Ti2V4Si3C3 [C2/c] by r²SCAN => average interband ε₂ between 800 and 2500 nm 36
CaRhGe [No. 129] by r²SCAN => average interband ε₂ between 800 and 2500 nm 19
Pd$_8$In$_2$As [No. 123] by r²SCAN => average interband ε₂ between 800 and 2500 nm 42
ScGa [No. 123] by r²SCAN => average interband ε₂ between 800 and 2500 nm 31
Ba$_3$Ag$_2$Sn$_2$ [No. 12] by r²SCAN => average interband ε₂ between 800 and 2500 nm 15
Y$_8$CP$_3$Te$_4$ [No. 166] by r2SCAN+rVV10 => average interband ε₂ between 800 and 2500 nm 2.9
Pt$_{12}$ZnGa$_3$ [No. 123] by r²SCAN => average interband ε₂ between 800 and 2500 nm 27
Hf3Pd3Al2 [P63/mcm] by r²SCAN => average interband ε₂ between 800 and 2500 nm 35
LuSc$_2$Pd$_4$Si$_4$ [No. 71] by r²SCAN => average interband ε₂ between 800 and 2500 nm 18
CaIrGe [No. 129] by r²SCAN => average interband ε₂ between 800 and 2500 nm 11
CuAu$_5$Bi [No. 123] by r²SCAN => average interband ε₂ between 800 and 2500 nm 44
Sc$_3$Zn$_7$Ga$_4$ [No. 12] by r²SCAN => average interband ε₂ between 800 and 2500 nm 41